| compound | space group | method | result |
|---|---|---|---|
| tetragonal Al$_3$AsSb$_2$ | P-4m2 | PBEsol | volume of the unit cell (12 atoms) 323.5 Å³; volume per atom 26.96 Å³ |
| Ba8PdZn2 | C2/m | r2SCAN+rVV10 | volume of the conventional unit cell 1114 Å³; number of formula units Z 2 |